DFT results

We ran r²SCAN on PtY₂Ge₆ [Amm2, No. 38] and found that its N_4d(EF) of Y in states/(eV·Y atom) is 0.31, its N_5d(EF) of Pt in states/(eV·Pt atom) is 0.12, its N_4s(EF) of Ge in states/(eV·Ge atom) is 0.030 and its N_4p(EF) of Ge in states/(eV·Ge atom) is 0.18.